Calculated properties

r²SCAN predicts that CsRb(N3)2 (P4/nbm) has a volume of the unit cell of 322.4 Å³ and a number of atoms in the cell of 16. PET-OMat-S (machine-learned potential) predicts that CdMg5S3Se3 (Pmm2) has a volume of the unit cell (12 atoms) of 239.3 Å³ and a volume per atom of 19.94 Å³. r²SCAN predicts that Hf3Ir2Os4Sc3 (P4/mmm) has a volume of the unit cell of 201.6 Å³, a number of formula units Z of 1 and a volume per atom of 16.80 Å³. PBE predicts that Ge3Sn4 (C2/m) has a volume of the unit cell of 356.4 Å³, a number of atoms in the cell of 14 and a volume per atom of 25.46 Å³. r²SCAN+U predicts that AlB3MnO7 (C2/m) has a volume of the unit cell (48 atoms) of 396.0 Å³. LDA gives S4Sn3Sr (R-3m) a volume of the unit cell (hexagonal axes) of 585.0 Å³ and a number of formula units Z of 3. r²SCAN+rVV10 gives Li2N2Sn (P-3m1) a volume of the unit cell (Z = 1) of 49.56 Å³ and a volume per atom of 9.912 Å³. r²SCAN+U predicts that O6Ru3Ti (P6/mmm) has a volume of the unit cell (20 atoms) of 265.4 Å³ and a volume per atom of 13.27 Å³. r²SCAN predicts that InAl4P4As (I-4) has a volume of the unit cell of 437.3 Å³ and a number of formula units Z of 2. r²SCAN predicts that PdY (Pnma) has a volume of the unit cell (16 atoms) of 357.0 Å³ and a volume per atom of 22.31 Å³. TM gives CHfSiSn (R3m) a volume of the unit cell (hexagonal axes, 12 atoms) of 219.1 Å³ and a volume per atom of 18.26 Å³. HSE06+D3 gives AgGaSe3Zn (I-42d) a volume of the unit cell of 1120 Å³ and a number of formula units Z of 8. r²SCAN predicts that As3CsMg2Pb2 (Pmmm) has a volume of the unit cell of 253.2 Å³ and a number of atoms in the cell of 8. PBEsol gives Cu2S3Sc2Te (C2) a volume of the unit cell (16 atoms) of 304.6 Å³. r²SCAN predicts that AlLiPdTi (F-43m) has a volume of the unit cell (16 atoms) of 229.8 Å³. r²SCAN+rVV10 gives Cu4SbSn3 (P3m1) a volume of the unit cell (16 atoms) of 300.8 Å³ and a volume per atom of 18.80 Å³. r²SCAN+D3(BJ) gives S8TaW3 (P-6m2) a volume of the unit cell of 219.6 Å³ and a number of formula units Z of 1. SevenNet-l3i5 (machine-learned potential) predicts that BaS4Ti (C2/c) has a volume of the unit cell of 683.2 Å³ and a number of atoms in the cell of 24. r²SCAN+U gives F12Ni3PdRb2 (R-3m) a volume of the unit cell (hexagonal axes) of 816.5 Å³ and a number of atoms in the cell of 54. r²SCAN predicts that C2N2Ti3V (R-3m) has a volume of the unit cell (hexagonal axes) of 228.6 Å³ and a number of formula units Z of 3. r²SCAN predicts that N7Sr5W2 (P-1) has a volume of the unit cell of 505.7 Å³, a number of atoms in the cell of 28 and a volume per atom of 18.06 Å³. r²SCAN+rVV10 predicts that B2N2Na (Pmc2_1) has a volume of the unit cell (Z = 2) of 163.6 Å³. vdW-DF-cx predicts that Na2PtSe2 (Cmc2_1) has a volume of the unit cell (20 atoms) of 451.8 Å³ and a volume per atom of 22.59 Å³. r²SCAN predicts that NiAgCu4Al2 (R3m) has a volume of the unit cell (hexagonal axes) of 303.5 Å³, a number of formula units Z of 3 and a volume per atom of 12.64 Å³. r²SCAN+rVV10 gives RaTaO3 (Pm-3m) a volume of the unit cell (Z = 1) of 70.10 Å³. r²SCAN gives As2Ir2Zr (I4/mmm) a volume of the unit cell (10 atoms) of 173.1 Å³ and a volume per atom of 17.31 Å³. r²SCAN+U gives AgCoF6 (P-1) a volume of the unit cell of 104.8 Å³, a number of atoms in the cell of 8 and a volume per atom of 13.10 Å³. r²SCAN predicts that Mg5SSe5Zn (R3) has a volume of the unit cell (hexagonal axes, 36 atoms) of 899.6 Å³. r²SCAN predicts that Al3B4NpO12 (C2) has a volume of the unit cell (40 atoms) of 369.6 Å³. PBEsol gives Ge2HfSi2W (C2) a volume of the unit cell (Z = 2) of 183.8 Å³. SevenNet-l3i5 (machine-learned potential) gives CaLaAlO4 (I4mm) a volume of the unit cell (14 atoms) of 172.5 Å³. PET-OMat-S (machine-learned potential) predicts that MgAg2SiS4 (I-4) has a volume of the unit cell of 353.3 Å³, a number of formula units Z of 2 and a volume per atom of 22.08 Å³.